Calculated properties

| Crystal | Symmetry | Case | Method | Remark | Result |
|---|---|---|---|---|---|
| Pb2(CO3)F2 | Pbcn, orthorhombic | - | r2SCAN shifted to the HSE06 gap | - | refractive index at 589 nm (along a) 1.99; refractive index at 589 nm (along b) 1.99; refractive index at 589 nm (along c) 1.88 |
| non-crystalline La40O60 (at.%) | - | Pt substitutional on La, mean over sites | HSE06 | this method missed its lab check; a learned potential made the glass | vertical level above valence band (charge -3 to -2) 1.13 eV; vertical level below conduction band (charge -3 to -2) 3.61 eV |
| TaNb6Ir | Pm-3, cubic | - | r2SCAN | - | interband ε2 (0.5 eV) 146; interband ε2 (0.75 eV) 89; interband ε2 (1 eV) 60; interband ε2 (1.25 eV) 49; interband ε2 (1.5 eV) 36; interband ε2 (2 eV) 36 |
| Ti6CuAl | P-6m2, hexagonal | - | r2SCAN | - | states at the Fermi level 0.73 per eV per atom |
| LiPaCSe | R-3m, rhombohedral | - | r2SCAN | - | band centre from the valence band top (filled shells, Se 4p) -3.30 eV |
| SrSnSi3O9 | P-6c2 | Sr vacancy | HSE06 | further charges may be stable | transition level above valence band (-1/-2) 1.09 eV; transition level below conduction band (-1/-2) 4.64 eV |
| Zr2Pd2Ag2InAl | P-4m2, tetragonal | - | r2SCAN | - | field gradient Vzz (Pd) 2.85 ×10²¹ V/m²; field gradient's asymmetry (Pd) 0.73; quadrupole coupling size (Pd) 45.5 MHz; highest NQR line (Pd) 12.6 MHz; field gradient Vzz (Ag) 1.35 ×10²¹ V/m²; field gradient's asymmetry (Ag) 0.84 |
| La2Au3Ga4Sn | P-4m2, tetragonal | - | r2SCAN | - | plasma frequency 4.58 eV; rms Fermi velocity 6.87 ×10⁵ m/s; resistivity times mean free path 17.6 ×10⁻¹⁶ Ω m²; lowest plasma frequency 2.88 eV; highest plasma frequency 5.22 eV; resistivity times mean free path along best axis 13.9 ×10⁻¹⁶ Ω m² |
| interface of GaN with AlxGa1−xN (x = 0.8125), (0001) orientation, at the in-plane lattice constant of GaN | - | - | HSE06 with spin–orbit coupling | this method failed a lab check: barrier for holes | hole barrier from the first layer into the second 0.426 eV |
| ZnPuO4 | Pnc2, orthorhombic | - | r2SCAN | - | electron mass (along b) 2.8 m_e; electron mass (along a) 5.6 m_e; electron mass (along c) 6.1 m_e |
| NiRh5In6 | P2/m, monoclinic | - | r2SCAN | - | reflectance (450 nm) 42 %; reflectance (550 nm) 48 %; reflectance (633 nm) 51 %; reflectance (650 nm) 51 % |
| pyrite-type PtP2 | Pa-3 | Ge on P's site, in the growth that favours it most | r2SCAN with HSE06 band edges | - | formation energy with Fermi level in mid gap 0.14 eV |
| LaGaOS2 | Pbcm, orthorhombic | - | r2SCAN | - | hole mass (along c) 0.83 m_e; hole mass (along b) 1.3 m_e; hole mass (along a) 14 m_e |
| Ta5FeRu4 | P4/mmm, tetragonal | - | r2SCAN | - | sizes of spin moments (with spin-orbit coupling, Fe) 1.99 μB; net spin moment (with spin-orbit coupling) 1.26 μB per formula unit |
| Mn2Sb3O5I3 | P-1, triclinic | - | r2SCAN+U+rVV10 | - | bulk modulus 21 GPa |
| RaCa2Y6O12 | P-6 | - | r2SCAN | - | mean electron mass 0.57 electron masses |